First-principles data

With r2SCAN, we obtain for NaBiS2 (R-3m) a cell volume (hexagonal axes, 12 atoms) of 287.1 Å³.
With LDA, we obtain for ZrVI6 (P-31m) (remark: not the ground state) a volume of the unit cell of 270.2 Å³ and a number of formula units Z of 1.
With PBEsol, we obtain for Zr3PdSi3 (C2/m) a unit cell volume of 473.7 Å³ and a number of atoms in the cell of 28.
Calculations on B2 IrAl (Pm-3m) with PBEsol yield a volume of the unit cell (2 atoms) of 26.73 Å³.
With LDA, we obtain for KYSe2 (C2/m) a unit cell volume (Z = 2) of 220.1 Å³ and a volume per atom of 27.51 Å³.
With PET-OMat-S (machine-learned potential), we obtain for GeSi2N4 (P2_1/m) a unit cell volume (14 atoms) of 158.0 Å³.
With r2SCAN, we obtain for CaCePd2P2 (P-3m1) a cell volume V of 119.6 Å³ and a number of formula units Z of 1.
Calculations on SrZnF4 (Cmc2_1) with PBEsol yield a cell volume V of 327.5 Å³ and a number of formula units Z of 4.
With PET-OMat-S+D3(BJ) (machine-learned potential), we obtain for β-HgS a unit cell volume of 207.5 Å³, a number of formula units Z of 4 and a volume per atom of 25.94 Å³.
Calculations on VCr2Si (Ama2) with r2SCAN yield a unit cell volume of 188.2 Å³ and a number of formula units Z of 4.
Calculations on CaZrTeO6 (P312) with r2SCAN yield a cell volume V (Z = 1) of 123.4 Å³.
With PET-MAD-S 1.6 (machine-learned potential), we obtain for Cd2Zn3S3Se2 (R3m) a conventional cell volume (hexagonal axes) of 691.3 Å³ and a number of formula units Z of 3.
Calculations on Cu2GeS2Te (Imm2) with PET-OMAD-S (machine-learned potential) yield a cell volume (12 atoms) of 244.0 Å³ and a volume per atom of 20.33 Å³.
With HSE06, we obtain for CsGeSb (Cmc2_1) a cell volume of 436.8 Å³, a number of formula units Z of 4 and a volume per atom of 36.40 Å³.
With r2SCAN+rVV10, we obtain for RbCuICl6 (C2) a volume of the conventional unit cell of 547.4 Å³ and a number of atoms in the cell of 18.
With r2SCAN+U+rVV10, we obtain for Rb3TiCl4F2 (I4/mmm) a cell volume of 549.4 Å³ and a number of atoms in the cell of 20.
With PET-MAD-S 1.6 (machine-learned potential), we obtain for ZrTi2VC4 (C2/m) a unit cell volume (16 atoms) of 170.5 Å³.
With MACE-MPA-0 (machine-learned potential), we obtain for ordered NiGe0.5Si0.5 (P2_1) a unit-cell volume of 96.80 Å³ and a number of atoms in the cell of 8.
With vdW-DF3-opt1, we obtain for PdNiAgIn2 (P3m1) a cell volume of 89.33 Å³ and a number of formula units Z of 1.
Calculations on rock salt GaN (Fm-3m) with PBE yield a conventional cell volume of 78.03 Å³ and a number of atoms in the cell of 8.
With r2SCAN, we obtain for HfTcP (P-62m) a volume of the conventional unit cell of 136.0 Å³ and a number of atoms in the cell of 9.
Calculations on V5Si3 (I4/mcm) with r2SCAN yield a conventional cell volume of 410.9 Å³ and a number of atoms in the cell of 32.
With r2SCAN, we obtain for Os2Ir7B (P-6m2) a volume of the conventional unit cell of 134.4 Å³ and a number of atoms in the cell of 10.
With MS-B86bl, we obtain for PtSe2 (Fd-3m) a conventional cell volume of 1171 Å³, a number of formula units Z of 16 and a volume per atom of 24.39 Å³.
With rev-vdW-DF2, we obtain for ordered In0.75Al0.25Sb0.25P0.75 (Pmm2) a unit-cell volume of 217.3 Å³ and a number of atoms in the cell of 8.
Calculations on Heusler Pd2HfAl (Fm-3m) with r2SCAN-L yield a volume of the unit cell of 263.2 Å³ and a number of atoms in the cell of 16.
With r2SCAN+rVV10, we obtain for BaMgTe2 (I-42d) a volume of the unit cell (Z = 4) of 585.4 Å³.
Calculations on Y3Mn3ZnGa2 (P-62m) with r2SCAN yield a unit cell volume (9 atoms) of 185.2 Å³ and a volume per atom of 20.58 Å³.
With r2SCAN, we obtain for CaMnSi2O6 (R-3) a cell volume V (hexagonal axes, 30 atoms) of 379.4 Å³.
With PET-OMat-S (machine-learned potential), we obtain for SrIr2B2 (Fddd) a unit cell volume of 623.7 Å³, a number of atoms in the cell of 40 and a volume per atom of 15.59 Å³.
Calculations on Ca2PdPtIn (C2) with BEEF-vdW yield a unit-cell volume (Z = 4) of 477.3 Å³.
Calculations on Ti2AuCuSi4 (P-4m2) with PBEsol yield a unit cell volume (8 atoms) of 113.4 Å³.